First-principles data

[AFQMC on cohesion (with the RPA's size correction)] AlSbO4 (I-4): E_coh (AFQMC) = 4.95 eV per atom, ratio of the correlation contribution to the total cohesive energy = 40.5 %
[AFQMC on cohesion (with the RPA's size correction)] Si2BP (I-42d): E_coh (AFQMC) = 4.95 eV per atom, ratio of the correlation contribution to the total cohesive energy = 37 %
[AFQMC on cohesion (with the RPA's size correction)] chalcopyrite GaCuS2: E_coh (AFQMC) = 3.917 eV per atom, ratio of the correlation contribution to the total cohesive energy = 44 %